TmVO4 (I41/amd)
functional: r2SCAN+U
unit cell volume (Z = 4): 307.0 Å³

Cd₃MnSe₄ (P4̄2m)
functional: DFT (PBEsol)
remark: doubtful: two programs disagree under PBEsol
volume of the unit cell (8 atoms): 215.7 Å³
volume per atom: 26.96 Å³